## IrLa4PTe2 (space group P2/m)
r2SCAN+rVV10 results
imaginary part of the interband dielectric function at 0.5 eV: 22
imaginary part of the interband dielectric function at 0.75 eV: 7.1
imaginary part of the interband dielectric function at 1 eV: 3.1
imaginary part of the interband dielectric function at 1.25 eV: 2.8
imaginary part of the interband dielectric function at 1.5 eV: 2.1
imaginary part of the interband dielectric function at 2 eV: 4.0

## Au2Mg3Sc (space group Pmc2_1)
r²SCAN results
plasma energy: 3.74 eV
root mean square (RMS) electron velocity on the Fermi surface: 4.50 ×10⁵ m/s
bulk resistivity × electron mean free path: 16.9 ×10⁻¹⁶ Ω m²
minimum plasma frequency: 2.94 eV
plasma frequency along the direction where it is highest: 4.46 eV
product of resistivity and electron mean free path along the most favourable axis: 12.2 ×10⁻¹⁶ Ω m²

## Hf2Si (space group I4/mcm)
HSE06 results
lowest zone-center optical phonon frequency (negative if imaginary): 101.2 cm-1

## Ca6S8Zr (space group Fm-3m)
r²SCAN results
B/G: 1.46
vl: 6.23 km/s
transverse sound velocity: 3.72 km/s
Debye velocity: 4.12 km/s
θD: 425 K
minimum lattice contribution to the thermal conductivity: 0.91 W m-1 K-1

## GaN with an amorphous AlBO3 overlayer
r2SCAN with hybrid band edges results
remark: a learned potential made the glass; this method failed a lab check: barrier for electrons
conduction-edge offset (AlBO3 relative to GaN): 3.59 eV

## Ca2N3Ta (space group Cmc2_1), 300 K
r²SCAN results
phonon thermal conductivity (κph): 15 W m-1 K-1
isotope-pure lattice thermal conductivity (LTC): 15 W m-1 K-1
lattice thermal conductivity at a crystallite size of 100 nm: 7.8 W m-1 K-1
thermal diffusivity due to phonons: 7.6 mm²/s
constant-volume heat capacity: 1.97 MJ/(m³ K)
mode-heat-capacity-weighted average anharmonic linewidth as a percentage of frequency: 1.3

## c-Si, defect pair of a substitutional boron dopant and a substitutional gallium dopant
HSE06 results
acceptor ionization energy (0/-): 0.22 eV
trap depth Ec − Et (0/-): 0.92 eV
trap level Et − Ev (-/2-): 0.40 eV
trap depth Ec − Et (-/2-): 0.75 eV

## F9O2RbRe2 (space group P2/c)
r2SCAN+rVV10 shifted to the HSE06 gap results
long-wavelength refractive index: 1.68
high-frequency dielectric constant ε∞: 2.81
index of refraction at 589 nm: 1.70
birefringence in the long-wavelength limit: 0.122
birefringence at a wavelength of 589 nm: 0.130
Abbe number: 40

## AsMn2Pd8 (space group P4/mmm)
r2SCAN + SOC results
MAE per unit volume: -0.50 MJ/m³
anisotropy energy E_ani: -0.26 meV per magnetic atom

## PdPt6 (space group C2/m)
EAM (force field) results
bulk modulus K: 282 GPa

## Pnnm Pd2B(101)/P-3m1 Ba5Ta4O15(0001) junction
r2SCAN+rVV10 results
smallest cross-interface atomic separation: 2.41 angstrom
dipole-induced potential shift at the interface: 2.62 eV

## LiAl(CN2)2 (space group Pbcn)
r²SCAN results
rms vibrational amplitude of C in the a direction at 298 K: 0.068 angstrom
rms displacement u_rms of C along [010] at T = 298 K: 0.083 angstrom
√⟨u_c²⟩ of C at 298 K: 0.080 angstrom
rms vibrational amplitude of N in the a direction at 298 K: 0.070 angstrom
rms displacement u_rms of N along [010] at T = 298 K: 0.098 angstrom
√⟨u_c²⟩ of N at 298 K: 0.094 angstrom

## As4BeCdSn2 (space group I-42m), 600 K
r2SCAN+rVV10 results
lattice thermal conductivity along the a axis: 6.5 W m-1 K-1
κph ∥ b: 6.5 W m-1 K-1
κ_lat (c axis): 5.1 W m-1 K-1

## Al0.25Ga0.75P/GaAs0.25P0.75 on Al0.3125Ga0.6875P(001)
HSE06 + SOC results
electron barrier from Al0.25Ga0.75P into GaAs0.25P0.75: 0.132 eV
hole barrier from Al0.25Ga0.75P into GaAs0.25P0.75: -0.361 eV
calculated band gap Eg of Al0.25Ga0.75P: 2.235 eV
calculated band gap Eg of GaAs0.25P0.75: 2.006 eV

## Cu2HgLaSi (space group I4mm)
HISS results
calculated energy gap: 0.0 eV

## Ag2CdSe3SiTe (space group Cm)
r²SCAN results
remark: signs depend on the cell's orientation
second-order non-linear optical coefficient d31: 49.9 pm/V
second-order non-linear optical coefficient d11: 34.1 pm/V
second-order non-linear optical coefficient d13: 27.7 pm/V
second-order non-linear optical coefficient d33: 14.6 pm/V
second-order non-linear optical coefficient d32: -12.1 pm/V
second-order non-linear optical coefficient d12: 6.45 pm/V

## ABW-type CsO4PZn (space group P2_1/c)
r²SCAN results
convex hull distance ΔE_hull: 0.0 meV per atom
cohesive energy Ec: 4.73 eV atom⁻¹
density ρ: 4.18 g/cm³

## AlGa4Ir (space group I4/mcm), -1.2% biaxial strain parallel to (001)
r2SCAN+rVV10 results
volume: 16 Å³/atom

## CaF6TlV (space group Imma)
r2SCAN+U results
absolute local spin moment on V including SOC: 1.52 μB
total spin moment M_spin with spin–orbit coupling (SOC): 2.00 μB per formula unit

## Cu3K2P2Rb (space group R-3m)
r²SCAN results
effective mass of electrons in the (001) plane: 0.38 m_0
electron effective mass me* along the c direction: 0.62 m_0

## AuPt (space group P-6m2)
LDA results
volume: 19 Å³/atom

## Ag6GeF12 (space group R-3)
r²SCAN results
elastic stiffness C11: 76.9 GPa
elastic stiffness C12: 58.4 GPa
elastic stiffness C13: 51.9 GPa
elastic stiffness C33: 78.8 GPa
elastic stiffness C44: 5.7 GPa
elastic stiffness C14: -0.1 GPa

## CaMgF4 (space group P21/c), (100) surface
r²SCAN results
surface energy per unit area: 0.6 J/m^2

## Fe4RhZr5 (space group P4/mmm)
r2SCAN + SOC results
orbital magnetic moment of rhodium with spins along c: 0.005 μB
orbital contribution to the Rh magnetic moment with spins oriented along the a axis: -0.004 μB